Computed values

ordered Ta₀.₂₅Nb₀.₇₅W₀.₅Mo₀.₅ (space group #107) was studied in r2SCAN meta-GGA, where its density of states within about 0.4 eV of the Fermi energy equals 0.698 states/eV per atom, its highest Γ-point phonon frequency of the simulation cell equals 261.0 cm^-1 and its enthalpy of mixing ΔH_mix from the P4/mmm end members Ta₂WMo and Nb₂WMo equals -0.647 meV atom⁻¹. Within PET-OMat-S (machine-learned potential), TaW₂MoN₄ (space group #187) (remark: without LO-TO splitting) is found to have a highest optical phonon frequency at Γ of 611 cm^-1.